First-principles data

With DFT (r2SCAN), we obtain for NbPt7 (C2/m) a Fermi-level DOS including spin-orbit effects of 0.73 per eV per atom and a cohesive energy with SOC of 5.69 eV per atom.

Calculations on the As self-interstitial (As_i) in Mg2AsN3 (Cmc2_1) (chemical potential limit: equilibrium with host decomposition phases) with r²SCAN with HSE06 band edges (remark: further charges may be stable) yield a formation energy at the VBM for charge state -1 of 9.58 eV and a formation energy at the VBM for charge state -2 of 13.96 eV.

Calculations on Ac3Si2O7Cl3 (P2_1) with DFT (r2SCAN) yield an average atomic basin volume of actinium from Bader analysis of 21.7 Å^3, an average atomic basin volume of silicon from Bader analysis of 2.8 Å^3, an average atomic basin volume of oxygen from Bader analysis of 15.5 Å^3 and an average atomic basin volume of chlorine from Bader analysis of 27.5 Å^3.

With DFT (r2SCAN), we obtain for IrGe deposited on Si(111) an interface energy E_int of -0.135 J m⁻².

With r²SCAN with HSE06 band edges, we obtain for an O-site vacancy (V_O) in Li2CaGeO4 (I-42m) (remark: further charges may be stable) a PL band width W(300 K) for electron capture by the +1 state of 0.73 eV.

Calculations on SrCaNi(PO4)2 (P-1) with r²SCAN+U yield an elastic constant C45 of -0.6 GPa, an elastic constant C46 of -1.8 GPa and an elastic constant C56 of 5.8 GPa.

With DFT (r2SCAN), we obtain for V4ZnAlN2 (P-6m2) an ωp of 2.31 eV, a Fermi-surface rms average of vF of 2.50 ×10⁵ m/s, an interconnect figure of merit ρλ of 25.4 ×10⁻¹⁶ Ω m², a lowest plasma frequency ωp of 0.78 eV, a largest intraband plasma frequency of 2.77 eV and a product of bulk resistivity and mean free path (ρ0λ) along the optimal axis of 17.8 ×10⁻¹⁶ Ω m².

With DFT (r2SCAN), we obtain for 3R-AgAlO2 ((10-10) in-plane biaxial strain of -1.5%) an out-of-plane strain normal to (10-10) of 0.770 %.

Calculations on Ca2(AsO4)Cl (Pbcm) with DFT (r2SCAN) yield an electron Fröhlich parameter αe of 2.71, a conduction-band polaron binding energy of 142 meV, a conduction-band polaron mass of 0.88 m_0, a hole Fröhlich parameter αh of 6.91 and an effective LO phonon energy ħω_LO of 50 meV.

With r²SCAN+rVV10 with HSE06 band edges, we obtain for cubic CaS(100) covered by hexagonal Co(10-10) (remark: this method failed a lab check: a barrier's change between two metals on one substrate) a ΦBn of 0.853 eV and a ΦBp of 2.54 eV.

With hybrid DFT (HSE06), we obtain for a defect pair of substitutional Se and substitutional Au (Se_Si–Au_Si) in diamond cubic Si a (+2/+1) thermodynamic transition level above the valence band edge of 0.01 eV, a (+2/+1) thermodynamic transition level below the conduction band edge of 1.13 eV, a (+1/0) thermodynamic transition level above the valence band edge of 0.52 eV, a (+1/0) thermodynamic transition level below the conduction band edge of 0.62 eV, a (0/−1) thermodynamic transition level above the valence band edge of 0.96 eV and a (0/−1) thermodynamic transition level below the conduction band edge of 0.18 eV.

Calculations on Ga4PAs2Sb (P-4m2) with GFN1-xTB (tight binding) yield a Voigt–Reuss–Hill shear modulus of 26.96 GPa, a polycrystalline Young's modulus (Hill) of 70.33 GPa, a stiffness matrix element C11 of 98.42 GPa, a stiffness matrix element C12 of 34.25 GPa, a stiffness matrix element C13 of 46.36 GPa and a stiffness matrix element C33 of 87.88 GPa.

Calculations on substitutional N on the O site (N_O) in Nd(SO4)(OH) (P2_1/c) (4e (0.2, 0.07, 0.95)) with r²SCAN with HSE06 band edges yield a ZPL of the conduction-band-to-defect transition (initial charge state 0) of 4.56 eV, an E_rel (e⁻ capture at q = 0) of 1.40 eV, an average vibrational quantum for electron capture by a centre of charge 0 of 85 meV, a lower bound on the Huang–Rhys factor S for electron capture in charge state 0 of 16.4, a classical energy barrier to non-radiative electron capture by the defect in charge state 0 of 1.79 eV and an emission peak energy for radiative electron capture in charge state 0 of 3.16 eV.

With DFT (r2SCAN), we obtain for KAlSb4 (Pnma) an average sound velocity vm of 2.10 km/s, a maximum sound velocity over all directions of 3.97 km/s, a minimum sound velocity over all directions of 1.58 km/s, an acoustic impedance Z (polycrystal) of 14.4 MRayl and a κ_min (Cahill, 300 K) of 0.36 W/(m·K).

With DFT (r2SCAN), we obtain for Zr2IrSi (P2_1/m) a cell volume per atom of 19 Å^3/atom.

With DFT (r2SCAN), we obtain for CeHf3O8 (P1) a hole Fröhlich parameter αh of 3.75, a polaron binding energy for holes of 269 meV and an effective LO phonon energy ħω_LO of 68 meV.

Calculations on YCuTl5 (P4/mmm) with HSEsol (remark: without LO-TO splitting) yield a highest-frequency Γ mode without LO–TO splitting of 138 cm-1.

Calculations on a Cu-site vacancy (V_Cu) in SrCu2O4 (I4_1/a) with r²SCAN with HSE06 band edges (remark: further charges may be stable) yield a number of unpaired electrons (q = +2) of 1, a number of unpaired electrons (q = +1) of 0.00 and a number of unpaired electrons (q = -1) of 0.00.

With DFT (r2SCAN), we obtain for the (111) surface of gamma-Ni (Ni-terminated, with Ni beneath) an azimuthally averaged tensile surface stress of 2.1 N/m.

Calculations on Ni2GeTe (Pmmn) with DFT (r2SCAN) yield a bandgap calculated with spin–orbit coupling (SOC) of 0.00 eV.

Calculations on Sc3AgIn2 (P4/mmm) with PET-MAD-S 1.6 (machine-learned potential) (remark: without LO-TO splitting) yield a highest-frequency Γ mode without LO–TO splitting of 206 cm-1.

With the Bethe-Salpeter equation (on r²SCAN's bands), we obtain for cubic Cs2AgBiCl6 a BSE-calculated electron–hole binding energy of the lowest-lying spin-singlet exciton of 0.671 eV, an E(S1) − E(T1) of 157.8 meV, a first bright exciton's oscillator strength in its most strongly absorbed polarisation of 4.5 per nm³, a total oscillator strength per unit volume of the lowest-energy bright exciton of 4.54 per nm³, an offset above S1 of the lowest singlet exciton that is not optically dark of 148 meV and an energy separation from S1 to the first bright excitonic state of 148 meV.

With r²SCAN+U, we obtain for brownmillerite Ca2MnGaO5 (Pnma) (at 300 kelvin) a phonon thermal conductivity of 3.8 W/(m·K), a lattice thermal conductivity κl in the absence of isotopic disorder of 3.8 W/(m·K), a lattice thermal conductivity at a grain size of 100 nm of 3.1 W/(m·K), a phononic thermal diffusivity of 1.4 mm²/s, a CV per unit volume of 2.70 MJ/(m³ K) and a heat-capacity-weighted anharmonic linewidth (% of frequency) of 2.9.

With DFT (r2SCAN), we obtain for PtVS2 (P6_3/mmc) a partial DOS of Pt 5d states at EF per eV and Pt atom of 0.44, a partial DOS of V 3d states at EF per eV and V atom of 0.56 and a partial DOS of S 3p states at EF per eV and S atom of 0.065.